First-principles data

DFT (r2SCAN) gives SrMg6Ag2 (P4/mmm) an energy above hull (E_hull) of 36 meV per atom, a cohesion energy of 2.10 eV/atom, a density of states at the Fermi level of 0.44 per eV per atom, a band-structure Sommerfeld coefficient γ_band of 9.27 mJ/(mol K²) and a calculated density of 3.47 g/cm³.

DFT (r2SCAN) gives LiAgRhCl6 (P-31c) an energy above hull (E_hull) of 36 meV per atom, a cohesion energy of 2.96 eV/atom, a density of states at the Fermi level of 0.45 per eV per atom, a band-structure Sommerfeld coefficient γ_band of 9.63 mJ/(mol K²) and a calculated density of 3.76 g/cm³.

DFT (r2SCAN) predicts that CaLa2InC (P4/mmm) has an energy above hull (E_hull) of 89 meV per atom, a cohesion energy of 4.36 eV/atom, a density of states at the Fermi level of 1.02 per eV per atom, a band-structure Sommerfeld coefficient γ_band of 12.05 mJ/(mol K²) and a calculated density of 5.33 g/cm³.

DFT (r2SCAN) gives CaAuZn2 (Cmcm) an energy above hull (E_hull) of 50 meV per atom, a cohesion energy of 2.59 eV/atom, a density of states at the Fermi level of 0.47 per eV per atom, a band-structure Sommerfeld coefficient γ_band of 4.44 mJ/(mol K²), a calculated density of 7.56 g/cm³ and an energy of formation including the spin-orbit interaction of -0.490 eV/atom.

DFT (r2SCAN) predicts that RhPd2Pt2 (C2/m) has an energy above hull (E_hull) of 28 meV per atom, a cohesion energy of 5.01 eV/atom, a density of states at the Fermi level of 1.23 per eV per atom, a band-structure Sommerfeld coefficient γ_band of 14.50 mJ/(mol K²), a calculated density of 15.73 g/cm³ and an energy of formation including the spin-orbit interaction of -0.009 eV/atom.

DFT (r2SCAN) gives SrNiHf2N4 (Cmcm) an energy above hull (E_hull) of 31 meV per atom, a cohesion energy of 6.14 eV/atom, a density of states at the Fermi level of 0.12 per eV per atom, a band-structure Sommerfeld coefficient γ_band of 2.32 mJ/(mol K²), a calculated density of 9.14 g/cm³ and an energy of formation including the spin-orbit interaction of -1.342 eV/atom.

DFT (r2SCAN) gives Y10Ge3Si3 (P-62m) an energy above hull (E_hull) of 0.0 meV per atom, a cohesion energy of 5.03 eV/atom, a density of states at the Fermi level of 0.50 per eV per atom, a band-structure Sommerfeld coefficient γ_band of 19.0 mJ/(mol K²) and a calculated density of 4.95 g/cm³.

DFT (r2SCAN) gives Pd3Cu2Ga4 (C2/m) an energy above hull (E_hull) of 93 meV per atom, a cohesion energy of 3.88 eV/atom, a density of states at the Fermi level of 0.31 per eV per atom, a band-structure Sommerfeld coefficient γ_band of 6.57 mJ/(mol K²) and a calculated density of 9.45 g/cm³.

DFT (r2SCAN) gives Sc4CoNi (C2/c) an energy above hull (E_hull) of 67 meV per atom, a cohesion energy of 4.45 eV/atom, a density of states at the Fermi level of 0.76 per eV per atom, a band-structure Sommerfeld coefficient γ_band of 10.68 mJ/(mol K²) and a calculated density of 4.27 g/cm³.

r²SCAN+U gives CoRuIr2O8 (Cmmm) an energy above hull (E_hull) of 0.0 meV per atom, a density of states at the Fermi level of 0.14 per eV per atom, a band-structure Sommerfeld coefficient γ_band of 4.0 mJ/(mol K²), a calculated density of 8.87 g/cm³ and an energy of formation including the spin-orbit interaction of -1.151 eV/atom.

DFT (r2SCAN) gives LaCu2Zn2 (I4/mmm) an energy above hull (E_hull) of 47 meV per atom, a cohesion energy of 3.17 eV/atom, a density of states at the Fermi level of 0.64 per eV per atom, a band-structure Sommerfeld coefficient γ_band of 7.60 mJ/(mol K²) and a calculated density of 7.28 g/cm³.

DFT (r2SCAN) gives VPd5Pt6 (Cmmm) an energy above hull (E_hull) of 0.0 meV per atom, a cohesion energy of 5.16 eV/atom, a density of states at the Fermi level of 1.13 per eV per atom, a band-structure Sommerfeld coefficient γ_band of 31.9 mJ/(mol K²), a calculated density of 16.34 g/cm³ and an energy of formation including the spin-orbit interaction of -0.217 eV/atom.

DFT (r2SCAN) predicts that La4AgZn3 (P4/mmm) has an energy above hull (E_hull) of 0.0 meV per atom, a cohesion energy of 3.19 eV/atom, a density of states at the Fermi level of 0.91 per eV per atom, a band-structure Sommerfeld coefficient γ_band of 17.20 mJ/(mol K²) and a calculated density of 6.67 g/cm³.

DFT (r2SCAN) predicts that ZnCrN2 (I-42d) has an energy above hull (E_hull) of 56 meV per atom, a cohesion energy of 4.05 eV/atom, a density of states at the Fermi level of 0.10 per eV per atom, a band-structure Sommerfeld coefficient γ_band of 0.96 mJ/(mol K²) and a calculated density of 5.39 g/cm³.

DFT (r2SCAN) gives LaCu4Sb3 (P4/mmm) an energy above hull (E_hull) of 131 meV per atom, a cohesion energy of 3.68 eV/atom, a density of states at the Fermi level of 0.19 per eV per atom, a band-structure Sommerfeld coefficient γ_band of 3.52 mJ/(mol K²), a calculated density of 7.64 g/cm³ and an energy of formation including the spin-orbit interaction of -0.283 eV/atom.

DFT (r2SCAN) predicts that Ba4Rh3C5 (C2/m) has an energy above hull (E_hull) of 0.0 meV per atom, a cohesion energy of 5.42 eV/atom, a density of states at the Fermi level of 0.37 per eV per atom, a band-structure Sommerfeld coefficient γ_band of 10.4 mJ/(mol K²) and a calculated density of 5.96 g/cm³.

DFT (r2SCAN) predicts that Ba3In2Ge2 (Immm) has an energy above hull (E_hull) of 32 meV per atom, a cohesion energy of 3.33 eV/atom, a density of states at the Fermi level of 0.36 per eV per atom, a band-structure Sommerfeld coefficient γ_band of 6.02 mJ/(mol K²) and a calculated density of 5.39 g/cm³.

DFT (r2SCAN) predicts that HfPt2Cu (Pmmn) has an energy above hull (E_hull) of 0.0 meV per atom, a cohesion energy of 6.33 eV/atom, a density of states at the Fermi level of 0.37 per eV per atom, a band-structure Sommerfeld coefficient γ_band of 3.44 mJ/(mol K²), a calculated density of 16.94 g/cm³ and an energy of formation including the spin-orbit interaction of -0.904 eV/atom.

DFT (r2SCAN) predicts that CaY2CuAu2In3 (Amm2) has an energy above hull (E_hull) of 0.0 meV per atom, a cohesion energy of 3.87 eV/atom, a density of states at the Fermi level of 0.45 per eV per atom, a band-structure Sommerfeld coefficient γ_band of 9.54 mJ/(mol K²), a calculated density of 8.45 g/cm³ and an energy of formation including the spin-orbit interaction of -0.749 eV/atom.

DFT (r2SCAN) predicts that Ca2Ag3Al (Fmmm) has an energy above hull (E_hull) of 69 meV per atom, a cohesion energy of 2.98 eV/atom, a density of states at the Fermi level of 0.65 per eV per atom, a band-structure Sommerfeld coefficient γ_band of 9.18 mJ/(mol K²) and a calculated density of 5.14 g/cm³.

DFT (r2SCAN) gives SrWNiP2 (I-4m2) an energy above hull (E_hull) of 41 meV per atom, a cohesion energy of 4.97 eV/atom, a density of states at the Fermi level of 0.43 per eV per atom, a band-structure Sommerfeld coefficient γ_band of 5.05 mJ/(mol K²), a calculated density of 6.99 g/cm³ and an energy of formation including the spin-orbit interaction of -0.727 eV/atom.

DFT (r2SCAN) predicts that Sr2LaAg6 (P6/mmm) has an energy above hull (E_hull) of 22 meV per atom, a cohesion energy of 3.02 eV/atom, a density of states at the Fermi level of 0.49 per eV per atom, a band-structure Sommerfeld coefficient γ_band of 10.35 mJ/(mol K²) and a calculated density of 6.83 g/cm³.

DFT (r2SCAN) gives NaNi4S2 (Cmmm) an energy above hull (E_hull) of 31 meV per atom, a cohesion energy of 4.13 eV/atom, a density of states at the Fermi level of 0.45 per eV per atom, a band-structure Sommerfeld coefficient γ_band of 7.35 mJ/(mol K²) and a calculated density of 5.34 g/cm³.

DFT (r2SCAN) predicts that Sc3CuAg2 (P4/mmm) has an energy above hull (E_hull) of 4 meV per atom, a cohesion energy of 3.88 eV/atom, a density of states at the Fermi level of 0.67 per eV per atom, a band-structure Sommerfeld coefficient γ_band of 9.42 mJ/(mol K²) and a calculated density of 6.06 g/cm³.